Calculated properties

With r2SCAN+rVV10, we obtain for Cu16FeMg8Sn7Te32 (space group I-42m) a formation energy of -0.34 eV per atom.
Calculations on Mg3TeO6 (space group R-3) with r2SCAN meta-GGA yield a formation energy of -2.34 eV per atom.
Calculations on Zr2CdIn (space group Cmmm) with r2SCAN meta-GGA yield a formation energy of -0.30 eV per atom.
Calculations on C24H15F6O8PSe8 (space group P-1) with SevenNet-l3i5+D3(BJ) (machine-learned potential) yield a formation energy of -0.42 eV per atom.
With r2SCAN+U, we obtain for Mg8O16V5 (space group P1) a formation energy of -2.78 eV per atom.
Calculations on Mo2Co3Al (space group P4/mmm) with r2SCAN meta-GGA yield a formation energy of -0.07 eV per atom.
Calculations on K2PdO3 (space group C2/m) with r2SCAN+D3(BJ)-ATM yield a formation energy of -1.07 eV per atom.
Calculations on Br4Cs2O2U (space group P2_1/c) with r2SCAN+rVV10 yield a formation energy of -2.29 eV per atom.
Calculations on Pd4Ti3Zn2 (space group C2/m) with r2SCAN meta-GGA yield a formation energy of -0.56 eV per atom.
Calculations on Na3Np3S8Sn (space group R-3m) with r2SCAN meta-GGA yield a formation energy of -1.63 eV per atom.
Calculations on Fe6Ni7Pt (space group P4/mmm) with BEEF-vdW (remark: doubtful: it includes the strain energy of another functional's geometry) yield a formation energy of -0.03 eV per atom.
Calculations on perovskite-type BErRh3 with r2SCAN meta-GGA yield a formation energy of -0.88 eV per atom.
With r2SCAN meta-GGA, we obtain for Bi3O12Sr5 (space group P-1) a formation energy of -2.15 eV per atom.
With OFR2, we obtain for Cu3S3TeV (space group R3m) a formation energy of -0.59 eV per atom.
Calculations on a randomly mixed alloy of La0.9Y0.1NbO4 (space group C2/c) with r2SCAN meta-GGA yield a formation energy of -3.42 eV per atom.
With r2SCAN meta-GGA, we obtain for BaCaF4 (space group P4/mmm) a formation energy of -4.15 eV per atom.
Calculations on CoNNa2 (space group P-3m1) with r2SCAN meta-GGA yield a formation energy of -0.12 eV per atom.
Measurements on As2O8Sr3 (R-3m) find a formation enthalpy of -3317.1 kJ/mol (298 K). With r2SCAN+D3(BJ)-ATM, we obtain for As2O8Sr3 (space group R-3m) a formation energy of -2.57 eV per atom.
Calculations on Au3CoSn4 (space group P-3m1) with RPA@r2SCAN yield a formation energy of -0.11 eV per atom.
With SG4, we obtain for CdHgMgS3 (space group C222_1) a formation energy of -0.66 eV per atom.
Calculations on O5TaV (space group Pnma) with r2SCAN+rVV10 yield a formation energy of -2.83 eV per atom.
Calculations on Ag4Nb (space group R-3m) with PET-OMat-S (machine-learned potential) yield a formation energy of 0.11 eV per atom.
With r2SCAN meta-GGA, we obtain for BCoFe (space group Pnma) a formation energy of -0.20 eV per atom.
With PBEsol+D3(BJ), we obtain for GeMg2O4 (space group P-3m1) (remark: doubtful: it includes the strain energy of another functional's geometry) a formation energy of -2.39 eV per atom.